Calculated properties

crystal & space group & theory & result \\
\hline
NbSi$_{4}$Ti & C2/m & DFT-LDA & conventional cell volume 337.5 Å³; number of atoms in the cell 24 \\
GeSi2 & Cm & GFN1-xTB (tight binding) & volume of the unit cell (24 atoms) 586.2 Å³ \\
In2AlPSb2 & C2/m & PET-MAD-S 1.6 (machine-learned potential) & unit cell volume 622.0 Å³; number of atoms in the cell 24 \\
CsI$_{3}$Rb$_{2}$ & P$\bar{3}$m1 & PET-MAD-S 1.6 (machine-learned potential) & cell volume V (Z = 1) 318.7 Å³; volume per atom 53.12 Å³ \\
Co$_{2}$MoRh$_{2}$Ta$_{3}$ & Fmm2 & r2SCAN meta-GGA & conventional cell volume (Z = 4) 463.5 Å³; volume per atom 14.49 Å³ \\
CuIn$_{2}$Se$_{4}$ & I$\bar{4}$ & r2SCAN+rVV10 & volume of the conventional unit cell (Z = 2) 360.4 Å³; volume per atom 25.74 Å³ \\
Zr2ScFe2Cu & I4mm & PET-OMAD-S (machine-learned potential) & conventional cell volume 374.4 Å³; number of atoms in the cell 24 \\
RbScSe$_{2}$ & R$\bar{3}$m & r2SCAN meta-GGA & unit-cell volume (hexagonal axes) 331.9 Å³; number of atoms in the cell 12 \\
tin nitride (Sn$_{3}$N$_{4}$) & P31c & GGA-PBEsol & unit cell volume 473.2 Å³; number of atoms in the cell 28; volume per atom 16.90 Å³ \\
tetragonal CsZn4As3 & P4/mmm & GGA-PBEsol & unit-cell volume 180.4 Å³; number of formula units Z 1 \\
IKO$_{3}$ & P2$_{1}$/m & GGA-PBEsol & volume of the conventional unit cell 189.0 Å³; number of atoms in the cell 10 \\
silica (SiO$_{2}$) & C2 & PET-OMAD-S (machine-learned potential) & cell volume V (24 atoms) 414.2 Å³ \\
CaN$_{2}$Sn & P4/nmm & MACE-MPA-0 (machine-learned potential) & unit cell volume (8 atoms) 127.1 Å³ \\
AlCuO$_{8}$S$_{2}$ & C2/m & r2SCANh & unit cell volume (Z = 2) 299.0 Å³; volume per atom 12.46 Å³ \\
Ag$_{2}$BrCsI$_{2}$ & P2$_{1}$/m & r2SCAN+rVV10 & cell volume 425.8 Å³; number of atoms in the cell 12 \\
CuHg2GaTe4 & I-42m & SevenNet-0 (machine-learned potential) & volume of the conventional unit cell 515.3 Å³; number of atoms in the cell 16 \\
Ca$_{3}$Zn & Pnma & PET-MAD-S 1.6 (machine-learned potential) & volume of the unit cell (16 atoms) 546.2 Å³ \\
AlLiO$_{3}$Zn & C2/m & HSE06 hybrid DFT & unit cell volume (24 atoms) 207.1 Å³ \\
CoGeNiSi$_{3}$ & R3m & GGA-PBEsol & cell volume (hexagonal axes, 18 atoms) 237.5 Å³ \\
C$_{4}$Mo$_{2}$TaV & R$\bar{3}$m & HSE06 hybrid DFT & conventional cell volume (hexagonal axes, Z = 3) 239.9 Å³ \\
MoCrB4 & R3m & r2SCAN meta-GGA & cell volume V (hexagonal axes, 18 atoms) 151.9 Å³ \\
CsMo$_{3}$Te$_{3}$ & P6$_{3}$/m & GGA-PBEsol & unit cell volume 402.7 Å³; number of formula units Z 2 \\
Ag$_{2}$CaSe$_{4}$Sn & I$\bar{4}$2m & r2SCAN meta-GGA & cell volume 469.1 Å³; number of atoms in the cell 16 \\
monoclinic Nd2GeS & C2/c & r2SCAN+rVV10 & unit cell volume 831.0 Å³; number of formula units Z 8; volume per atom 25.97 Å³ \\